{"compound": "LBO (LiB3O5)", "method": "rev-vdW-DF2", "unit cell volume (36 atoms) [Å³]": 322.9, "volume per atom [Å³]": 8.970}
{"compound": "InGaSe2", "space_group": "I222", "method": "MACE-MPA-0 (machine-learned potential)", "unit cell volume (16 atoms) [Å³]": 427.8}
{"compound": "Cr4MoN3", "space_group": "P63/mmc", "method": "MACE-MPA-0 (machine-learned potential)", "unit cell volume (Z = 2) [Å³]": 156.8}
{"compound": "Fe2Ir", "space_group": "Cmcm", "method": "DFT-PBEsol", "remark": "not the ground state; doubtful", "unit cell volume [Å³]": 137.7, "number of formula units Z": 4}